DFT results

formula, space group, theory, remark, result
In₂LiPb, P4/mmm, DFT-r2SCAN, -, unit cell volume 98.24 Å³; number of formula units Z 1
AgH₂KO₂, Pma2, DFT (LDA), -, unit cell volume 128.9 Å³; number of formula units Z 2
BGa₅InSb₇, R3m, PET-OMAD-S (machine-learned potential), -, "unit cell volume (hexagonal axes, 42 atoms) 1163 Å³; volume per atom 27.69 Å³"
NaSe, P-1, DFT-PBEsol, -, unit cell volume 108.4 Å³; number of atoms in the cell 4; volume per atom 27.11 Å³
ordered Ga₀.₅In₀.₅As₀.₅Sb₀.₅, P3m1, DFT (LDA), -, unit cell volume (4 atoms) 110.5 Å³
AgKSe, P4/nmm, r2SCAN+rVV10, -, unit cell volume (Z = 2) 152.2 Å³
KNaSiF6, Pna21, DFT-r2SCAN, -, unit cell volume 489.2 Å³; number of formula units Z 4
Ba₃Er₂O₆, Cmce, DFT-r2SCAN, -, unit cell volume 806.5 Å³; number of formula units Z 4
Cl₄InNa, R-3m, DFT-PBEsol, -, unit cell volume (hexagonal axes) 426.1 Å³; number of formula units Z 3; volume per atom 23.67 Å³
Fe₃Mo, P6₃/mmc, DFT-r2SCAN, doubtful: it relaxed to a cell whose proportions differ from the given one's by over 8%, unit cell volume (Z = 2) 99.96 Å³
stannite CdCu₂SiTe₄, -, DFT-PBEsol, -, unit cell volume (Z = 2) 436.4 Å³; volume per atom 27.27 Å³
Al₂As₇Ga₄In, R3m, PET-OMat-S (machine-learned potential), -, unit cell volume (hexagonal axes) 1030 Å³; number of formula units Z 3; volume per atom 24.53 Å³
zinc-blende SeZn, -, Stillinger-Weber (force field), -, unit cell volume 182.2 Å³; number of atoms in the cell 8
C₃Mo₂Sc₂, C2/m, DFT-r2SCAN, -, unit cell volume (Z = 2) 182.1 Å³
Cu₃Ni₂, R-3m, DFT-PBEsol, -, "unit cell volume (hexagonal axes, Z = 3) 163.6 Å³"
Mn2ZnAl, P4/mmm, PET-OMat-S (machine-learned potential), -, unit cell volume (4 atoms) 53.41 Å³